Simulation summary

V$_{2}$NiPt$_{3}$ (Cmmm, No. 65) by r²SCAN → energy above the hull (EAH) 60 meV atom⁻¹, crystal binding energy relative to isolated atoms 5.67 eV/atom, electronic density of states at the Fermi level N(E$_{F}$) 0.92 per eV per atom, bare Sommerfeld coefficient 13.02 mJ/(mol K²), density 14.82 g/cm³, formation enthalpy with spin-orbit coupling -0.491 eV/atom